With r2SCAN+rVV10, we obtain for Zr2AtCl5 (Amm2) a volume per atom of 29.8 A^3/atom.
Calculations on Ni2CoV3(PO4)6 (P1) with r2SCAN+U yield a phosphorus 3p occupation number per atom of 1.0, a band center ε_3p − E_VBM of occupied P states of -6.70 eV, an oxygen 2p occupation number per atom of 5.0 and a band center ε_2p − E_VBM of occupied O states of -4.52 eV.
Calculations on La4In2O (I4/mmm) with DFT-LDA (remark: doubtful: it includes the strain energy of another functional's geometry) yield an E_f of -1.15 eV per atom.
With r²SCAN, we obtain for YSc3Cu4 (P4/mmm) a shear modulus of 38.3 GPa, a Young's modulus E of 100 GPa, a negative ratio of transverse to axial strain of 0.31, a ρ_calc of 5.54 g/cm³, a bulk modulus of elasticity of 89.2 GPa and a universal elastic anisotropy index of 0.04.
Calculations on Cs2AgNbTe4 (Fddd) with G₀W₀@r2SCAN (with r2SCAN's spin-orbit coupling added) yield a computed minimum direct band gap (G0W0+SOC) of 2.41 eV and a computed energy difference between the lowest direct and fundamental quasiparticle gaps (G₀W₀ including spin–orbit coupling) of 0.16 eV.
With r²SCAN, we obtain for ordered PbZr0.2Ti0.8O3 (Cmm2) a max. thickness-shear k² of 29.4 %, a largest effective e31 of a substrate-clamped film of 3.07 C m⁻² and an energy harvesting figure of merit in the optimum orientation of 21.2 GPa.
With HSE06+SOC, we obtain for Rh2MoO6 (P42/mnm) a S (undoped, τ ∝ 1/DOS, 600 K) of -524 uV/K and a S (undoped, τ ∝ 1/DOS, 900 K) of -350 uV/K.
Calculations on V6MnAl (Pm-3) with r²SCAN yield a Vzz at the V nucleus of 4.26 ×10²¹ V/m², a (Vxx − Vyy)/Vzz at the V site of 0.57, a magnitude of e²qQ/h at the V site of 5.35 MHz, a max. NQR freq. (V) of 1.11 MHz, a Vzz at the Mn nucleus of 0.00 ×10²¹ V/m² and a Vzz at the Al nucleus of 0.00 ×10²¹ V/m².
With r²SCAN, we obtain for YbBeF4 (P21/c) a Pugh ratio (K/G) of 2.28, a longitudinal acoustic velocity of 4.50 km/s, a transverse elastic wave velocity vt of 2.37 km/s, an average acoustic velocity of 2.65 km/s, a Debye temperature of 347 K and a minimum lattice thermal conductivity κ_min of 1.0 W/(m·K).
Calculations on ordered LiCl0.5Br0.5 (P-4m2) with r2SCAN+D3(BJ) yield a static dielectric constant κ of 4.4.
Calculations on rhombohedral SrZrN2(10-14) covered by monoclinic Cu2SiS3(010) with r2SCAN+rVV10 yield an ideal work of separation (W_sep) of 1.18 J/m2, a minimum interfacial distance of 1.70 Å and a dipole potential step across the interface of 2.22 eV.
Calculations on electrons in Sr4Sn4O11 (Pm) with r2SCAN+SOC (remark: The undoped crystal's own electrons and holes change the coefficient by 10 μV/K or more up to 10¹⁹ per cm³ at 600 K and up to 10¹⁹ at 900 K, and the second set's often at heavier doping and lower temperature too. Those values hang on the gap, and on giving electrons and holes the same relaxation time. r2SCAN usually makes a gap too narrow. HSE06 gives these bands a gap of 0.64 eV) yield a maximum PF/τ at 300 K of 2.7 ×10¹⁰ W/(m K² s), a maximum PF/τ at 600 K of 7.2 ×10¹⁰ W/(m K² s) and a maximum PF/τ at 900 K of 13 ×10¹⁰ W/(m K² s).